formula; symmetry; system; functional; result
platinum gallium silicide Pt3Ga5Si; C2/c; -; r2SCAN meta-GGA; 46 component of the elastic stiffness tensor in Voigt notation 0.8 GPa
CH6N3O4Re; P-1; at 4 GPa; HSE06+D3(BJ); "onset energy of strong light absorption (abs. coeff. 10/μm) 5.489 eV; optical reflectance for 589 nm light 10.03 %; n(589 nm) 1.927; k at 589 nm 0.000; n(193 nm) 1.810; k at 193 nm 1.045"
Nb4VNi4P4; I4/m; -; r2SCAN meta-GGA; ρ × λ (worst axis) 23.5 ×10⁻¹⁶ Ω m²
vanadium cobalt selenide V6CoSe2; P-62m; -; MACE-MPA-0 (machine-learned potential); "VRH shear modulus G 53.71 GPa; E_VRH 144.3 GPa; C11 219.4 GPa; C12 135.6 GPa; C13 117.9 GPa; C33 204.3 GPa"